Compound, Space group, Case, Theory, Entropy at 298.15 K [J/(mol K)], experiment
C3Hf2Zr, "P-3m1, trigonal", -, GGA-PBEsol, 110.58, -
In2Li3, "R-3m, rhombohedral", -, PET-OMAD-S (machine-learned potential), 160.90, -
omega-phase Ti, -, under an applied pressure of 12 GPa, PET-OMAD-S (machine-learned potential), 27.69, "Ti (hexagonal, P63/mmc) at ambient pressure: standard entropy 30.7 J/(mol K) (298 K)"
ordered Hf0.75Zr0.25N, "P4/mmm, tetragonal", -, GGA-PBEsol, 42.64, -
NaS2Ti, "R-3m, rhombohedral", -, GGA-PBEsol, 112.12, -
TaTiC2, P4/mmm, -, PET-OMAD-S (machine-learned potential), 66.52, -
AsB2N, "P-4m2, tetragonal", -, PET-OMAD-S (machine-learned potential), 47.48, -
CSi, "P3m1, trigonal", -, PET-OMAD-S (machine-learned potential), 16.812, "CSi (hexagonal, P63mc): standard entropy 16.5 J/(mol K) (298 K)"
SnSiGe2, P-4m2, -, GGA-PBEsol, 128.40, -
Al3Pt, "P-6m2, hexagonal", -, GGA-PBEsol, 120.92, -
ordered Cd0.5Zn0.5Se, "P3m1, trigonal", -, GGA-PBEsol, 80.50, -
WC-type MoP, -, under an applied pressure of 2 GPa, PET-OMAD-S (machine-learned potential), 41.36, -
AsSiTa, "P4/nmm, tetragonal", -, PET-OMAD-S (machine-learned potential), 81.69, -
BGaP2, "P-4m2, tetragonal", -, PET-OMAD-S (machine-learned potential), 75.04, -
BeSeTeZn, "R3m, rhombohedral", -, GGA-PBEsol, 123.88, -
AlB2-type TiB2, P6/mmm, at 5 GPa, GGA-PBEsol, 26.163, TiB2 (P6/mmm) at ambient pressure: standard entropy 28.9 J/(mol K) (298 K)